DFT-PBE gives Cs2HfI6 [Fm-3m] a unit-cell volume (Z = 4) of 1752 Å³ and a volume per atom of 48.66 Å³.
PET-OMAD-S (machine-learned potential) predicts that Sc2InY2N5 [I4mm] has a unit-cell volume of 255.4 Å³, a number of atoms in the cell of 20 and a volume per atom of 12.77 Å³.